Calculated properties

Q: What does r2SCAN meta-GGA give for Si in place of Ga at the interface of Pd(001) on GaN(0001) (1.42×10¹⁴ per cm²) (remark: the reference site may not be converged; a lone dopant may differ; an idealized interface; this method failed its lab check on Si and Ge)?
A: The segregation energy from bulk GaN is -1.32 eV.

Q: What does r2SCAN meta-GGA give for Mn substituting for Al or Ga at the Al₀.₂₅Ga₀.₇₅N/GaN(0001) interface (2.85×10¹⁴ atoms/cm²)?
A: The segregation energy from bulk GaN is -0.01 eV, the segregation energy from bulk Al₀.₂₅Ga₀.₇₅N is -0.02 eV, the site-energy difference ΔE (Al₀.₂₅Ga₀.₇₅N interior − GaN interior) is 0.01 eV and the band offset shift (Al₀.₂₅Ga₀.₇₅N − GaN) is 0.12 eV.